Calculated properties

Within DFT-r2SCAN, NaCu3Ti4O12 (Im-3) is found to have a largest local moment of 0.64 μB and an abs((N_↑ − N_↓)/(N_↑ + N_↓)) at EF of 0.00 %.